We ran DFT-r2SCAN on orthorhombic RaSi₅PN₉ (space group Pmn2₁, #31) and found that its unit-cell volume is 381.4 Å³, its number of formula units Z is 2 and its volume per atom is 11.92 Å³.
When orthorhombic NpV₂PoO₈ (space group Imm2, #44) is calculated with DFT-r2SCAN, the volume of the conventional unit cell is 337.9 Å³, the number of atoms in the cell is 24 and the volume per atom is 14.08 Å³.
When tetragonal Ba₂Sr₂Zn₄Si₃Ge (space group I4mm, #107) is calculated with GAM, the volume of the conventional unit cell is 600.5 Å³ and the number of formula units Z is 2.
When tetragonal tetraberyllium boride (space group P4/nmm, #129) is calculated with LAK, the unit cell volume (10 atoms) is 78.50 Å³.
When NaCl-type rubidium hydride is calculated with DFT-r2SCAN, the cell volume V (Z = 4) is 216.5 Å³.
We ran DFT-PBEsol on rhombohedral intermetallic Ac₃MgIr (space group R3m, #160) and found that its cell volume (hexagonal axes, Z = 15) is 2426 Å³.
When orthorhombic KMgAsO₄ (space group Pna2₁, #33) is calculated with DFT-r2SCAN, the volume of the conventional unit cell is 444.1 Å³ and the number of atoms in the cell is 28.
We ran DFT-r2SCAN on tetragonal intermetallic Nb₄CoGa (space group P4/mcc, #124) and found that its volume of the conventional unit cell (12 atoms) is 195.8 Å³ and its volume per atom is 16.32 Å³.
When monoclinic FeVO(PO₄) (space group C2/c, #15) is calculated with r²SCAN+U, the cell volume V is 358.4 Å³ and the number of atoms in the cell is 32.
When cubic Mg₄SnSiO₈ (space group F4̄3m, #216) is calculated with DFT-PBE, the unit cell volume is 610.8 Å³ and the number of formula units Z is 4.
We ran DFT-r2SCAN on Y3Zn8In (space group R3m) and found that its cell volume V (hexagonal axes, 36 atoms) is 668.2 Å³ and its volume per atom is 18.56 Å³.
When hexagonal terbium zinc phosphide (TbZn₃P₃) (space group P6₃/mmc, #194) is calculated with DFT-r2SCAN, the cell volume V (Z = 2) is 271.0 Å³.
When C14 ScFe₂ (space group P6₃/mmc, #194) is calculated with optB86b-vdW, the cell volume (Z = 4) is 162.5 Å³.
We ran vdW-DF-C09 on rhombohedral sodium bismuth selenide (NaBiSe₂) (space group R3̄m, #166) and found that its unit cell volume (hexagonal axes) is 319.2 Å³ and its number of formula units Z is 3.
When trigonal GeSi (space group P3̄m1, #164) is calculated with DFT-HSE06, the volume of the unit cell (4 atoms) is 85.64 Å³ and the volume per atom is 21.41 Å³.
When tetragonal barium pernitride (space group I4/mmm, #139) is calculated with DFT-PBE, the cell volume V is 112.7 Å³ and the number of formula units Z is 2.
When monoclinic tin diiodide (space group C2/m, #12) is calculated with rVV10, the cell volume V is 707.9 Å³, the number of formula units Z is 6 and the volume per atom is 39.33 Å³.
We ran BLYP on CsCl-type MgAg and found that its cell volume V (Z = 1) is 38.31 Å³.
We ran DFT-PBEsol on tetragonal Rb₂MoI₄Br₂ (space group I4/mmm, #139) and found that its unit cell volume is 655.5 Å³ and its number of formula units Z is 2.
We ran vdW-DF2 on hexagonal dinickel phosphide (space group P6̄2m, #189) and found that its conventional cell volume (Z = 3) is 110.9 Å³ and its volume per atom is 12.32 Å³.
When tetragonal intermetallic LaBi₂ (space group I4/mmm, #139) is calculated with r²SCAN+rVV10, the unit cell volume (Z = 2) is 222.6 Å³.
We ran SevenNet-0 (machine-learned potential) on orthorhombic Ag₂CaSiS₄ (space group Pmn2₁, #31) and found that its unit cell volume (Z = 2) is 381.5 Å³.
We ran PET-OMAD-S (machine-learned potential) on SrSi2-type barium disilicide and found that its unit cell volume (Z = 4) is 297.4 Å³.
When monoclinic Ga₈O₁₁F₂ (space group C2/m, #12) is calculated with r²SCAN+rVV10, the conventional cell volume (Z = 4) is 875.3 Å³ and the volume per atom is 10.42 Å³.